First-principles data

With isotropic Eliashberg theory in r2SCAN, we obtain for Nb4C3O2 [R-3m] an isotropic Migdal–Eliashberg critical temperature of 29.7 K.